Within r²SCAN+rVV10, RbSn3As3 (Pnma) is found to have an atomic volume of 29.9 Å³/atom.